| crystal | symmetry | method | result |
|---|---|---|---|
| NbO2 | Fddd | LDA | cell volume (24 atoms) 273.9 Å³ |
| Ni$_{4}$Rh$_{3}$PdAs$_{2}$P$_{2}$ | Fmm2 | r2SCAN | cell volume V (48 atoms) 608.6 Å³ |
| Nb2Mo2O11 | C2/m | r²SCAN+rVV10 | conventional cell volume 391.5 Å³; number of atoms in the cell 30; volume per atom 13.05 Å³ |
| NaK$_{5}$O$_{2}$Po | P4/mmm | PET-MAD-S 1.6 (machine-learned potential) | cell volume V (9 atoms) 283.9 Å³ |